crystal & space group & case & lab value & functional & remark & result \\
\hline
M'-LuTaO4 & P2/c & Mn on Ta's site & - & r2SCAN with HSE06 band edges & further charges may be stable & (2−/3−) charge transition level above the VBM 4.21 eV; (2−/3−) charge transition level below the CBM 1.55 eV \\
monoclinic Ag3Mg2RuO6 & C2/m, no. 12 & - & - & r²SCAN & - & hull distance 24 meV per atom; E_coh 4.30 eV/atom; density ρ 6.74 g cm⁻³ \\
monoclinic Li2In2SiS6 & Cc, no. 9 & - & density 3.203 g/cm³ (monoclinic, calculated from X-ray cell) & r²SCAN & - & hull distance 0.0 meV per atom; E_coh 3.80 eV/atom; density ρ 3.13 g cm⁻³ \\
In0.4375Ga0.5625P/Al0.875Ga0.125As0.9375P0.0625 on GaAs(110) & - & - & - & HSE06 + SOC & - & conduction band offset (Al0.875Ga0.125As0.9375P0.0625 relative to In0.4375Ga0.5625P) -0.008 eV; valence band offset (In0.4375Ga0.5625P relative to Al0.875Ga0.125As0.9375P0.0625) 0.050 eV; calculated energy gap of In0.4375Ga0.5625P 1.942 eV; calculated energy gap of Al0.875Ga0.125As0.9375P0.0625 1.984 eV \\
Pmn21 Te2SO7(010) deposited on F-43m YNiSb(100) & - & - & - & r2SCAN+rVV10 with HSE06 band edges & - & valence band offset (Te2SO7 relative to YNiSb) -4.23 eV; conduction band offset (Te2SO7 relative to YNiSb) 0.19 eV \\
monoclinic PdGeBi & C2/m, no. 12 & - & - & r²SCAN & - & Pd-4d N(EF) per eV per Pd atom 0.14; Ge-4s N(EF) per eV per Ge atom 0.039; Ge-4p N(EF) per eV per Ge atom 0.29; Bi-6s N(EF) per eV per Bi atom 0.035; Bi-6p N(EF) per eV per Bi atom 0.47 \\
rhombohedral Ba2YbBiO6 & R-3, no. 148 & - & - & r²SCAN & - & total magnetic moment per atom 0.00 μB/atom \\
tetragonal MnPt5As & P4/mmm, no. 123 & - & - & r²SCAN & - & N(EF) including spin-orbit coupling 0.44 per eV per atom \\